First-principles data

Within r2SCAN, La3Al2Si4 (C2/m) is found to have a formation energy per atom of -0.64 eV/atom. Within PBEsol, InGaV2O8 (P-1) is found to have a formation energy per atom of -2.10 eV/atom. YBi2SbTe6 (C2/m) was studied in r2SCAN+rVV10, where its formation energy per atom equals -0.58 eV/atom. Within r2SCAN, CuInAl4Se8 (C2) is found to have a formation energy per atom of -0.88 eV/atom. weberite-type La3TaO7 was studied in r2SCAN, where its formation energy per atom equals -3.65 eV/atom. Within r2SCAN+rVV10, Ag3TeS (P21/c) is found to have a formation energy per atom of 0.00 eV/atom. ZnHfO3 (R3c) was studied in HSE06, where its formation energy per atom equals -2.81 eV/atom. Rh3Al5 (Fmm2) was studied in PET-OMAD-S (machine-learned potential), where its formation energy per atom equals -0.72 eV/atom.